Y2MoO6 in P42/mnm | r2SCAN | effective hole mass parallel to the ab plane: 2.5 mₑ | hole effective mass along c: 2.3 mₑ
KPSSe2 in Immm, no. 71 | r2SCAN+rVV10 | hole mass along the a-axis: 0.33 mₑ | hole effective mass along c: 1.8 mₑ | m*h,b: 11 mₑ
C16H20Cl2CuN4O10 in P-1, no. 2 | r2SCAN+rVV10 | hole effective mass at 2° from the b axis: 23 mₑ | mh* at 6° from [10−1]: 40 mₑ
F3HMgRb2 in Immm, no. 71 | r2SCAN | hole mass along the a-axis: 1.3 mₑ | m*h,b: 2.2 mₑ
NaV(NH3)O3 in P63 | r2SCAN | effective hole mass parallel to the ab plane: 5.5 mₑ | hole effective mass along c: 16 mₑ
rhodium sesquisulfide in R-3, no. 148 | r2SCAN | effective hole mass parallel to the ab plane: 1.2 mₑ | hole effective mass along c: 2.4 mₑ
guanine in P2_1/c, no. 14 | r2SCAN+rVV10 | mh at 4° to [100]: 1.6 mₑ | hole effective mass mh* at 4° from the (001) normal: 15 mₑ | m*h,b: 19 mₑ
CsUOsO6 in Imma | r2SCAN | hole mass along the a-axis: 0.39 mₑ | hole effective mass along c: 5.0 mₑ | m*h,b: 9.0 mₑ
mercuric sulfide in Fddd, no. 70 | r2SCAN+rVV10 | m*h,b: 0.17 mₑ | hole mass along the a-axis: 1.6 mₑ | hole effective mass along c: 2.8 mₑ
Na2S8U3 in C2/m, no. 12 | r2SCAN+rVV10 | m*h,b: 0.37 mₑ | hole eff. mass (11° from c): 33 mₑ
CsCe2CuS4 in Cmcm | r2SCAN+rVV10 | hole mass along the a-axis: 27 mₑ
C10H6Cl2N2O2 in P21/c | r2SCAN+rVV10 | m*h,b: 1.2 mₑ | hole mass along the a-axis: 5.7 mₑ
SbAsO4 in P21/c | r2SCAN | hole eff. mass (3° from c): 1.3 mₑ | hole effective mass at 3° from the a* axis: 2.5 mₑ | m*h,b: 2.8 mₑ
(H3O)CF3SO3 in P2_1/c, no. 14 | r2SCAN+rVV10 | hole effective mass along c: 5.5 mₑ | m*h,b: 12 mₑ
MnTeO3 in Pnma | r2SCAN+U | m*h,b: 2.2 mₑ | hole mass along the a-axis: 2.7 mₑ | hole effective mass along c: 3.4 mₑ
CrCsO7P2 in P2_1/c, no. 14 | r2SCAN+U | m*h,b: 4.8 mₑ | hole mass along the a-axis: 8.4 mₑ | out-of-plane hole effective mass (⊥ ab): 14 mₑ